## DyNaO6Ti2 in No. 31, ion: H, by: interstitial, directions: 3
a learned potential (on structures that it relaxed and DFT didn't) results
migration barrier for interstitial H in all three directions, by a learned potential: 0.73 eV